Calculated properties

Compound, Space group, Theory, Conventional cell volume [Å³], Number of atoms in the cell
Si, C2/m, r2SCAN, 258.8, 12